Formula	Symmetry	System	Method	Remark	Formation energy from the elements [eV atom⁻¹]
AgMn$_3$AsTe$_2$	P4/nmm, No. 129	-	r2SCAN+rVV10	-	-0.4
AlGaScN$_3$	I4mm, No. 107	-	DFT-r2SCAN	-	-1.2
Li2SrCl4	I-42d	-	DFT-r2SCAN	-	-2.4
SnNi$_4$Si$_3$	Cmm2, No. 35	-	DFT-r2SCAN	-	-0.2
Pt$_2$ZrS$_2$Se$_4$	P3m1, No. 156	-	rev-vdW-DF2	doubtful: it includes the strain energy of another functional's geometry	-0.8
Sn$_2$PtSc$_8$	C2/m, No. 12	-	DFT-r2SCAN	-	-0.5
La3YO6	P-3m1	no spin	DFT-r2SCAN	-	-3.7
AcEuCl$_4$	C2/c, No. 15	-	r2SCAN+rVV10	-	-2.6